First-principles data

CrPt6Al (space group P4/mmm) by r2SCAN → states at Fermi level with spin-orbit coupling 1.03 per eV per atom, cohesive energy with spin-orbit coupling 5.24 eV/atom
cubic Pt4CeCa (space group F-43m) by r2SCAN → states at Fermi level with spin-orbit coupling 1.14 per eV per atom
tetragonal PtRuSc2 (space group P4/mmm) by r2SCAN → states at Fermi level with spin-orbit coupling 0.27 per eV per atom, cohesive energy with spin-orbit coupling 5.84 eV/atom
PdGeIrO6 (space group P-31c) by r2SCAN → states at Fermi level with spin-orbit coupling 0.36 per eV per atom